Calculated properties

Compound, Symmetry, Theory, Result, observed
AlGeO3, P-31m, HSE06, calculated least direct gap 5.04 eV, -
Al2Ca3O12Te2, P1, HSE06, calculated least direct gap 4.21 eV, -
Cu2F6Pd, C2/c, r²SCAN+U, calculated least direct gap 0.95 eV, -
K8CmO6, R-3, HSE06, calculated least direct gap 0.91 eV, -
chalcopyrite zinc silicon arsenide, I-42d, HSE06, calculated least direct gap 1.79 eV; density 4.66 g/cm³; energy above competing phases -92 meV/atom, "smallest direct gap 2.12 eV (chalcopyrite, 300 K, A transition, pseudodirect material), density 4.7 g/cm³ (chalcopyrite)"
K2BaO2, P-3m1, HSE06, calculated least direct gap 4.16 eV; calculated band gap with spin-orbit coupling 3.73 eV, -
InGeS3, P-31m, HSE06, calculated least direct gap 2.65 eV; calculated band gap with spin-orbit coupling 1.91 eV, -
AgCoF6, P-1, r²SCAN+U+rVV10, calculated least direct gap 0.87 eV, -